Computed values

C4H3O2N2I (space group P21, #4) by r2SCAN+rVV10 => second-order elastic constant C46 2.5 GPa
V3TlO8 (space group P21/m, #11) by r2SCAN => second-order elastic constant C11 90.1 GPa, second-order elastic constant C12 33.3 GPa, second-order elastic constant C13 11.8 GPa, second-order elastic constant C22 72.1 GPa, second-order elastic constant C23 7.3 GPa, second-order elastic constant C33 56.0 GPa
Ir2Co5 (space group C2/m, #12) by r2SCAN => second-order elastic constant C46 0.3 GPa
BaGa4O7 (space group Pmn21) by r2SCAN => second-order elastic constant C11 81.3 GPa, second-order elastic constant C12 27.5 GPa, second-order elastic constant C13 19.6 GPa, second-order elastic constant C22 80.8 GPa, second-order elastic constant C23 21.7 GPa, second-order elastic constant C33 73.8 GPa
C16H10N4 (space group P-1, #2) by r2SCAN+rVV10 => second-order elastic constant C11 14.6 GPa, second-order elastic constant C12 8.7 GPa, second-order elastic constant C13 10.2 GPa, second-order elastic constant C22 16.0 GPa, second-order elastic constant C23 17.6 GPa, second-order elastic constant C33 60.8 GPa
SnAu4Sb3 (space group Imm2, #44) by r2SCAN => second-order elastic constant C44 13.3 GPa, second-order elastic constant C55 16.6 GPa, second-order elastic constant C66 12.7 GPa
KCuS (space group Pnma) by r2SCAN+rVV10 => second-order elastic constant C44 8.8 GPa, second-order elastic constant C55 8.8 GPa, second-order elastic constant C66 3.6 GPa
ReTe2 (space group P-1) by r2SCAN+rVV10 => second-order elastic constant C11 177 GPa, second-order elastic constant C12 36.2 GPa, second-order elastic constant C13 12.6 GPa, second-order elastic constant C22 182 GPa, second-order elastic constant C23 12.6 GPa, second-order elastic constant C33 35.6 GPa